Calculated properties

Calculations on a neutral Al vacancy in Ti2Pd2Au2InAl [P-4m2] (32-atom cell, from the pure elements) with r2SCAN+SOC yield a defect formation energy of 2.24 eV.
With DFT (r2SCAN), we obtain for NiPt [I4/mmm] a bulk modulus K of 237 GPa.
With DFT (r2SCAN), we obtain for the (010) surface of TiGe$_{3}$O$_{8}$ [Immm, no. 71] a surface formation energy of 1.08 J m-2.
Calculations on PdCrO$_{4}$ [Cmmm, no. 65] (at 300 K) with DFT (r2SCAN) yield an a-axis lattice thermal conductivity of a single 100 nm grain of 15 W/m·K, a single-grain lattice thermal conductivity κ$_{l}$ (b axis, 100 nm grain) of 18 W/m·K and a κ$_{L}$ along c in a single 100 nm grain of 35 W/m·K.
Calculations on Sc$_{5}$C [R$\bar{3}$m, no. 166] with DFT (r2SCAN) yield a near-Fermi-level density of states (DOS, window half-width ≈ 0.2 eV) of 1.376 states/eV per atom.
With hybrid DFT (HSE06), we obtain for the H interstitial in cubic hafnium pyrovanadate [Pa$\bar{3}$, no. 205] an E(+1/0) - E$_{VBM}$ of 3.03 eV and an E$_{CBM}$ - E(+1/0) of 1.12 eV.
With DFT (r2SCAN), we obtain for KRbLaYTeS$_{3}$ [Pm, no. 6] a formation energy from the elements of -2.05 eV atom⁻¹.
With DFT (r2SCAN), we obtain for MgPdPtGa [F$\bar{4}$3m, no. 216] a Pd-4d N(E$_{F}$) per eV per Pd atom of 0.29, a Pt-5d N(E$_{F}$) per eV per Pt atom of 0.33, a Ga-4s N(E$_{F}$) per eV per Ga atom of 0.085 and a Ga-4p N(E$_{F}$) per eV per Ga atom of 0.48.
With DD-RSH-CAM, we obtain for Al replacing Ti in baddeleyite titanium dioxide an E(+1/0) - E$_{VBM}$ of 0.67 eV, an E$_{CBM}$ - E(+1/0) of 3.80 eV, an E(0/-1) - E$_{VBM}$ of 1.23 eV and an E$_{CBM}$ - E(0/-1) of 3.24 eV.
Calculations on Pd2ZnIn [P4/mmm] with DFT (r2SCAN) yield a lightness (L*) of 74, a CIELAB a* of 10, a CIELAB b* of 8 and a chroma C* of 13.
With r2SCAN+rVV10, we obtain for Tl3Mg2NpSe6 [C2/m] a nearest-neighbour bond length d(Mg–Se) of 2.75 angstrom, a nearest-neighbour bond length d(Np–Se) of 2.75 angstrom and a nearest-neighbour bond length d(Tl–Se) of 3.22 angstrom.
With DFT (r2SCAN), we obtain for TiIrAu [C2/m, no. 12] a mean Bader charge on titanium atoms of 1.57 e, a mean Bader charge on iridium atoms of -0.86 e and a mean Bader charge on gold atoms of -0.72 e.
With DFT (r2SCAN), we obtain for a Ti$_{3}$Sb contact to CdZnTe$_{2}$(110) a γ$_{int}$ of 0.48 J m-2.
With DFT (r2SCAN), we obtain for Pd$_{9}$Si$_{2}$Sb [P4/mmm, no. 123] a reflectivity for light of wavelength 450 nm of 64 %, a reflectivity for light of wavelength 550 nm of 66 %, a reflectivity for light of wavelength 633 nm of 64 % and a reflectivity for light of wavelength 650 nm of 64 %.
With HSE06+BSE, we obtain for strontium metaniobate (SrNb$_{2}$O$_{6}$) [P$\bar{3}$1m, no. 162] (-1.6% biaxial strain in the (0001) plane) a binding energy of the lowest Q = 0 exciton of 0.969 eV, a spectral position of the lowest-energy bright exciton of 4.502 eV and a n at 589 nm including e–h interaction of 2.192.
Calculations on Cu2NiO4 [C2/m] with r2SCAN+U shifted to the HSE06 gap yield a zero-frequency electronic refractive index of 2.69, an electronic contribution to the dielectric constant of 7.25, a real part of the complex refractive index at 589 nm of 3.55, a static electronic birefringence of 0.847, a refractive-index anisotropy at 589 nm of 1.233 and a threshold energy for direct absorption of 1 per micrometer of 1.96 eV.
With DFT (r2SCAN), we obtain for Pt$_{3}$Cu$_{8}$ [C2/m, no. 12] an average interband contribution to Im(ε) in the 800–2500 nm range of 40.
With DFT (PBEsol), we obtain for Cs$_{2}$GeBrCl$_{4}$I [I4mm, no. 107] a harmonic mean of the directional hole effective masses of 0.996 m_0, a modulus of rigidity (Hill average) of 6.33 GPa, a VRH Young's modulus of 16.06 GPa, a C11 of 23.20 GPa, a C12 of 6.81 GPa and a C13 of 8.86 GPa.
Calculations on K4BiPu3O12 [I4/mmm] with DFT (r2SCAN) yield an electron eff. mass (ab plane) of 1.0 m_0 and an electron mass parallel to the c-axis of 1.9 m_0.
With DFT (r2SCAN), we obtain for Ca3CoC4 [C2/m] a mean atoms-in-molecules (AIM) basin volume for Ca of 13.4 Å3, a mean atoms-in-molecules (AIM) basin volume for Co of 18.4 Å3 and a mean atoms-in-molecules (AIM) basin volume for C of 16.0 Å3.
With r2SCAN+U+rVV10, we obtain for Mn2I3Cl [C2/m] a m*$_{DOS}$,h of 3.8 m_0, an effective valence band density of states (300 K) of 1.9e+20 cm⁻³ and an energy offset ΔE to the next same-spin valence band of 0.20 eV.
With DFT (r2SCAN), we obtain for a configurationally random alloy of P$_{0.1}$Cu$_{1.9}$O [Pn$\bar{3}$m, no. 224] (remark: The cell didn't keep the structure that is given, since its atoms moved up to 1.1 Å from their sites, so its values are those of a distorted form) a formation energy from the elements of -0.45 eV atom⁻¹.
Calculations on CoRh$_{2}$GeO$_{6}$ [R3, no. 146] with r2SCAN+U yield an EFG V$_{zz}$ (Co) of 10.3 ×10²¹ V/m², an asymmetry parameter η of the Co EFG tensor of 0.00, a Co NQCC (absolute value) of 105 MHz, a highest-frequency Co NQR line of 22.4 MHz, an EFG V$_{zz}$ (Ge) of 2.96 ×10²¹ V/m² and an asymmetry parameter η of the Ge EFG tensor of 0.00.
Calculations on Sr2Sb2S5 [Ima2] with r2SCAN+SOC yield a spin-orbit-induced spin splitting in the valence band of 39 meV, a valence-band spin-splitting constant of 1.1 eV Å, a conduction-band spin splitting Δ$_{c}$ of 81 meV and a spin-splitting coefficient α$_{CB}$ of 1.6 eV Å.
Calculations on Ca$_{3}$Al$_{2}$N$_{4}$ [Pnna, no. 52] with DFT (r2SCAN) yield an Al 3p orbital occupancy per atom of 0.9, an Al 3p-band center vs. VBM (occupied states) of -2.72 eV, a N 2p orbital occupancy per atom of 4.7 and a N 2p-band center vs. VBM (occupied states) of -1.69 eV.
With Boltzmann equation in PET-MAD, on a structure that the potential relaxed and DFT didn't, we obtain for Ag$_{2}$AlIrO$_{4}$ [P2/c, no. 13] (temperature: 300, grain: 50) an isotropic average of the lattice thermal conductivity κ$_{l}$ at 300 K from MLP-based BTE calculations of 17.10 W/m·K, a lattice contribution to the thermal conductivity at 300 K, maximum over all directions (Boltzmann transport, machine-learnt potential) of 18.72 W/m·K, a lowest directional lattice thermal conductivity at 300 K from the Boltzmann transport equation with a machine-learning interatomic potential of 15.52 W/m·K, a ratio of maximum to minimum directional lattice thermal conductivity at 300 K from the Boltzmann transport equation with a machine learning interatomic potential of 1.21, a κ$_{L}$,avg (300 K, isotopically pure, BTE, MLIP) of 17.40 W/m·K and a mean relative phonon linewidth at 300 K (BTE, machine-learning potential) of 0.80 %.
With r2SCAN+rVV10, we obtain for iridium oxide (101) (P4$_{2}$/mnm) on ZrNi$_{3}$(10$\bar{1}$0) (P6$_{3}$/mmc) a work of interfacial separation of 4.11 J m-2, a shortest distance across the interface of 1.89 angstrom and a contact potential difference Φ(IrO$_{2}$) − Φ(ZrNi$_{3}$) of 0.594 eV.
With DFT (r2SCAN), we obtain for Sr$_{4}$Al$_{6}$MoO$_{16}$ [I$\bar{4}$m2, no. 119] a powder SHG coefficient of 0.58 pm/V, a maximum SHG coefficient d for parallel pump and harmonic polarizations of 0.80 pm/V and a Miller coefficient of 0.131 pm/V.
With hybrid DFT (HSE06), we obtain for Ni$_{3}$Cr$_{2}$Ti(PO$_{4}$)$_{6}$ [R3, no. 146] a calculated E$_{g}$^dir of 0.07 eV.
With hybrid DFT (HSE06), we obtain for Ti$_{2}$NbC [C2/m, no. 12] a calculated E$_{gap}$ of 0.00 eV.
With r2SCAN+rVV10, we obtain for α-SnO [P4/nmm] (remark: without scattering by electrons) a κ$_{L}$ along a at 300 K (BTE, r2SCAN) of 11.99 W/m·K, a lattice thermal conductivity along the b axis at 300 K (BTE, r2SCAN) of 11.99 W/m·K, a c-axis lattice thermal conductivity at 300 K from the Boltzmann transport equation with r2SCAN of 3.63 W/m·K, a mean κ$_{lat}$ at 300 K with no phonon–isotope scattering (r2SCAN phonon BTE) of 9.32 W/m·K and a largest eigenvalue of κ$_{lat}$ (r2SCAN, phonon BTE, T = 300 K) of 11.99 W/m·K.
With r2SCAN with HSE06 band edges, we obtain for a vacancy on the La sublattice in lanthanum hafnate pyrochlore (in the growth that favours it most) a midgap formation energy of -0.40 eV.